Calculated properties

TlSmW2O8 (C2/c) / r2SCAN meta-GGA / energy separation between the two highest valence bands 0.08 eV
Sr0.25Ba0.75Gd2O4 (Pnma), random alloy / r2SCAN meta-GGA / mean abs. μ_spin in Gd spheres 6.85 μB
rhombohedral Cu2Rh3 (#166) / HSE06 hybrid DFT / ΔEf 0.03 eV atom⁻¹
rhombohedral CrV3Se8 (#166), substitutional P impurity at the Se site (next to 1 Cr and 2 V), 1 of 16 replaced / PBEsol+DMFT / largest lasting magnetic moment of any d shell in the paramagnetic regime 2.665 μB / max. d-shell μ_inst 3.058 μB